Calculated properties

r2SCAN run on ordered Ta0.5Nb0.5 in Cmmm finished: volume of the conventional unit cell (4 atoms) = 72.12 Å³
r2SCAN run on AlB2-type HfB2 finished: volume of the conventional unit cell = 29.65 Å³, number of atoms in the cell = 3
EAM (force field) run on Co8Pd3 in C2/m finished: unit-cell volume = 271.8 Å³, number of atoms in the cell = 22, volume per atom = 12.35 Å³
r2SCAN run on Sc2Ni2Ga in C2/c finished: unit cell volume (Z = 4) = 315.4 Å³
r2SCAN run on MoAl2Cu in Pmmm finished: volume of the conventional unit cell = 56.35 Å³, number of formula units Z = 1, volume per atom = 14.09 Å³
PBE run on Ba3Bi2TeO9 in P-3c1 finished: unit cell volume = 509.4 Å³, number of atoms in the cell = 30
BEEF-vdW run on CaPtGeH in P4/nmm finished: volume of the conventional unit cell (8 atoms) = 137.8 Å³, volume per atom = 17.23 Å³
r2SCAN run on SrCa(O2)2 in C2/m finished: unit cell volume = 167.3 Å³, number of atoms in the cell = 12